Calculated properties

At the GW (G0W0@PBEsol) level, Cs2PdHgBr6 in I4/mmm (-3% uniaxial strain along [100]) shows a computed min. direct gap of 2.210 eV.
According to HSE06+SOC, BeGeSb2 in I-42d, No. 122 has a thermopower of the undoped material at room temperature assuming DOS-proportional scattering of 222 uV/K, a thermopower of the undoped material at 600 K assuming DOS-proportional scattering of 90 uV/K and a thermopower of the undoped material at 900 K assuming DOS-proportional scattering of 66 uV/K.
According to r²SCAN, a (203)-oriented surface of K6Pb2O5 (potassium lead oxide) in P-1, No. 2 (terminated by Pb (out of PbO), with a half-occupied layer of K12Pb2O8, O (out of PbO) and PbO beneath, from the bulk band edges) has a surface IP of 3.40 eV.
According to r²SCAN, CaMgAg2Sb2 (calcium magnesium silver antimonide) in Pm, No. 6 has a DOS at the Fermi level of 0.035 per eV per atom.
According to r2SCAN+SOC, Ag2BaGeSe3S in P1, No. 1 (remark: The undoped crystal's own electrons and holes change the coefficient by 10 μV/K or more up to 10¹⁹ per cm³ at 900 K, and the second set's often at heavier doping and lower temperature too. Those values hang on the gap, and on giving electrons and holes the same relaxation time. r2SCAN usually makes a gap too narrow. HSE06 gives these bands a gap of 1.13 eV) has a thermopower of the undoped material at room temperature assuming DOS-proportional scattering of 196 uV/K, a thermopower of the undoped material at 600 K assuming DOS-proportional scattering of 126 uV/K and a thermopower of the undoped material at 900 K assuming DOS-proportional scattering of 105 uV/K.
At the r2SCAN+rVV10 level, hcp Tl(10-10) on tetragonal TiAl(110) shows a work of separation of 1.55 J/m^2, a minimum interfacial distance of 2.92 angstrom and a Φ(film) − Φ(substrate) of -0.61 eV.
At the r²SCAN level, ordered BaIn0.5Ga1.5Ge2 in P-4m2, No. 115 shows an average Bader charge of Ba of 1.27 e, an average Bader charge of In of 0.13 e, an average Bader charge of Ga of 0.02 e and an average Bader charge of Ge of -0.69 e.
According to a dielectric-dependent hybrid+SOC, the interface of β-(Al0.375Ga0.625)2O3 with β-Al1.5In0.25Ga0.25O3, coherently strained to (001)-oriented β-Al1.25Ga0.75O3 has a barrier height for electrons going from the first layer to the second layer of 0.202 eV, a computed energy gap of the first layer of 6.058 eV and a computed energy gap of the second layer of 6.400 eV.